Computed values

When Nb3P2 in P4/m is calculated with r2SCAN+rVV10, the unit cell volume (Z = 4) is 316.2 Å³. When FeNbS4 in P-6m2 is calculated with rVV10, the unit cell volume is 110.6 Å³, the number of formula units Z is 1 and the volume per atom is 18.43 Å³. We ran r2SCAN+rVV10 on monoclinic C15H14N2O5W in P21 and found that its unit cell volume is 784.4 Å³, its number of formula units Z is 2 and its volume per atom is 10.60 Å³. When monoclinic W3MoSe2Te6 in Pm is calculated with r2SCAN+D3(BJ), the unit cell volume is 300.8 Å³ and the number of formula units Z is 1. When rhombohedral MoSe2F in R-3m is calculated with DFT (r2SCAN), the unit cell volume (hexagonal axes, 12 atoms) is 227.7 Å³. We ran r2SCAN+rVV10 on monoclinic AuGaTiS4 in P21/c and found that its unit cell volume is 616.3 Å³ and its number of atoms in the cell is 28. When tetragonal BaCaTiSnO6 in I-4 is calculated with MACE-MPA-0+D3(BJ) (machine-learned potential), the unit cell volume is 255.6 Å³ and the number of formula units Z is 2. We ran DFT (r2SCAN) on hexagonal BaCdSi in P-6m2 and found that its unit cell volume is 90.00 Å³ and its number of atoms in the cell is 3. When trigonal In4NPAs2 in P3m1 is calculated with SevenNet-0 (machine-learned potential), the unit cell volume (Z = 1) is 200.4 Å³. We ran DFT-LDA on tetragonal YCo2P2 in I4/mmm and found that its unit cell volume is 130.2 Å³ and its number of formula units Z is 2. When hexagonal CaCuP in P63/mmc is calculated with DFT (PBE), the unit cell volume (Z = 2) is 111.7 Å³. We ran MS-B86bl on tetragonal HfZrMoRh in P4mm and found that its unit cell volume (4 atoms) is 70.91 Å³. We ran SCAN+rVV10 on cubic NiGe (nickel monogermanide) in P213 and found that its unit cell volume is 99.27 Å³, its number of atoms in the cell is 8 and its volume per atom is 12.41 Å³. When hexagonal LaTiZr6 in P-6m2 is calculated with DFT (PBEsol), the unit cell volume (Z = 1) is 182.1 Å³ and the volume per atom is 22.77 Å³. We ran DFT (r2SCAN) on Bi7SbO12 in P1 and found that its unit cell volume (Z = 1) is 342.8 Å³. We ran optB88-vdW on delafossite ScAgO2 in R-3m and found that its unit cell volume (hexagonal axes) is 168.9 Å³, its number of atoms in the cell is 12 and its volume per atom is 14.08 Å³. We ran DFT (r2SCAN) on rhombohedral ScZr3Al8 in R3m and found that its unit cell volume (hexagonal axes, 36 atoms) is 635.8 Å³ and its volume per atom is 17.66 Å³. When trigonal ordered MoS0.25Se1.75 in P3m1 is calculated with r2SCAN+rVV10, the unit cell volume (12 atoms) is 244.1 Å³. When orthorhombic KBa3O2 in Pmmn is calculated with DFT (r2SCAN), the unit cell volume is 567.0 Å³, the number of formula units Z is 2 and the volume per atom is 47.25 Å³. We ran r2SCAN+U, at 300 K with vibrations on alpha-chromium sesquioxide and found that its unit cell volume (hexagonal axes, 30 atoms) is 294.0 Å³. We ran r2SCANh on monoclinic K3ZnPH2 in Cm and found that its unit cell volume (14 atoms) is 336.3 Å³ and its volume per atom is 24.02 Å³. When monoclinic TaSiN3 in C2/m is calculated with DFT (r2SCAN), the unit cell volume is 215.8 Å³, the number of formula units Z is 4 and the volume per atom is 10.79 Å³. We ran DFT (r2SCAN) on tetragonal Ti3Zn2Sn in P4/mmm and found that its unit cell volume is 99.32 Å³ and its number of formula units Z is 1. When monoclinic VCuBr2F in P2/m is calculated with DFT-LDA, the unit cell volume is 93.94 Å³ and the number of atoms in the cell is 5. When tetragonal HfSi5N8 in I-4 is calculated with PET-MAD-S 1.6 (machine-learned potential), the unit cell volume is 292.7 Å³ and the number of atoms in the cell is 28. We ran r2SCAN+D3(BJ)-ATM on orthorhombic ordered Cd0.5Zn0.5S in Pmc21 and found that its unit cell volume is 176.6 Å³ and its number of atoms in the cell is 8. We ran DFT (r2SCAN) on YbGe(PO4)2 in C2/c and found that its unit cell volume is 560.2 Å³ and its number of atoms in the cell is 48. We ran r2SCAN+U on cubic FeVO4 (iron orthovanadate) in P-43m and found that its unit cell volume is 71.46 Å³ and its number of atoms in the cell is 6. When orthorhombic CoNiSi2 in Pmm2 is calculated with DFT (PBEsol), the unit cell volume is 44.37 Å³, the number of atoms in the cell is 4 and the volume per atom is 11.09 Å³. We ran DFT (r2SCAN) on hexagonal MnBe2 in P63/mmc and found that its unit cell volume (Z = 4) is 112.2 Å³. We ran DFT (r2SCAN) on Pb3SnS4 in P21/m and found that its unit cell volume (16 atoms) is 424.7 Å³. When hexagonal Co5Al in P-62m is calculated with DFT (PBEsol), the unit cell volume (6 atoms) is 64.46 Å³.